Calculated properties

compound & symmetry & case & functional & c-axis lattice thermal conductivity at 480 K from the Boltzmann transport equation with r2SCAN [W/m·K] \\
\hline
BaZnAsF & P4/nmm & temperature: 480 & DFT (r2SCAN) & 1.95 \\